{"compound": "TcI2F2", "space_group": "Immm", "method": "r2SCAN+rVV10", "number of 4d electrons per technetium atom in filled states": 5.3, "DOS-weighted average of E − E_VBM over occupied Tc 4d states [eV]": -3.23, "number of 5p electrons per iodine atom in filled states": 4.9, "DOS-weighted average of E − E_VBM over occupied I 5p states [eV]": -2.68, "number of 2p electrons per fluorine atom in filled states": 5.6, "DOS-weighted average of E − E_VBM over occupied F 2p states [eV]": -4.22}